With GGA-PBEsol, we obtain for Cu6SnMoS8 (Pm) a unit-cell volume of 294.2 Å³ and a number of formula units Z of 1.
Calculations on cubic TiTa₄Mo (F-43m) with PET-OMat-S (machine-learned potential) yield a unit-cell volume of 446.1 Å³ and a number of atoms in the cell of 24.
Calculations on orthorhombic Ru₃Ni (Pmm2) with GGA-PBEsol yield a unit-cell volume of 50.74 Å³ and a number of formula units Z of 1.
With PET-OMat-S (machine-learned potential), we obtain for tetragonal NiIr₃ (P4/mmm) a unit-cell volume of 54.52 Å³ and a number of formula units Z of 1.
With r²SCAN, we obtain for Ba4Sn3O10 (I4/mmm) a unit-cell volume (34 atoms) of 512.0 Å³ and a volume per atom of 15.06 Å³.
Calculations on Mg2ZnHgSe2Te2 (Amm2) with HSE06 yield a unit-cell volume of 470.9 Å³, a number of formula units Z of 2 and a volume per atom of 29.43 Å³.
Calculations on Ga3PAsSb (Cmc21) with SevenNet-0 (machine-learned potential) yield a unit-cell volume of 587.3 Å³ and a number of formula units Z of 4.
With PET-OMat-S+D3(BJ) (machine-learned potential), we obtain for Sr2Ca6SiGe3 (Pm) a unit-cell volume of 337.7 Å³ and a number of formula units Z of 1.
With r²SCAN, we obtain for orthorhombic Ag₃AsS₄ (Pmn2₁) a unit-cell volume (Z = 2) of 361.6 Å³ and a volume per atom of 22.60 Å³.
Calculations on A15 Ta₃Sb with GGA-PBE yield a unit-cell volume (8 atoms) of 148.7 Å³ and a volume per atom of 18.59 Å³.
With GGA-PBEsol, we obtain for monoclinic Ta₇Nb₂Au₄C₆ (P2/m) a unit-cell volume (38 atoms) of 518.7 Å³.
Calculations on monoclinic Zr₂TiNiSi₄ (Pm) with MACE-MPA-0 (machine-learned potential) yield a unit-cell volume (Z = 1) of 123.4 Å³ and a volume per atom of 15.42 Å³.
Calculations on rhombohedral Pt₈TeSe₇ (R3m) with rev-vdW-DF2 yield a unit-cell volume (hexagonal axes) of 974.3 Å³, a number of formula units Z of 3 and a volume per atom of 20.30 Å³.
Calculations on monoclinic IrSbSe₄ (C2/m) with r²SCAN yield a unit-cell volume of 305.3 Å³ and a number of atoms in the cell of 12.
Calculations on triclinic VS₂IBr (P-1) with r²SCAN+D3(BJ) yield a unit-cell volume of 248.2 Å³, a number of atoms in the cell of 10 and a volume per atom of 24.82 Å³.
Calculations on YTl6H (P4/nmm) with r²SCAN+rVV10 yield a unit-cell volume (16 atoms) of 406.2 Å³ and a volume per atom of 25.39 Å³.